Calculated properties

crystal & symmetry & method & plasma frequency [eV] & Fermi velocity v$_{F}$ (rms) [×10⁵ m/s] & electrical resistivity times electron MFP [×10⁻¹⁶ Ω m²] & minimum unscreened plasma frequency [eV] & maximum Drude plasma frequency [eV] & ρλ product along the best axis [×10⁻¹⁶ Ω m²] \\
\hline
V2MoGe & P42/mmc & r2SCAN & 2.34 & 2.74 & 27.6 & 2.24 & 2.53 & 24.8 \\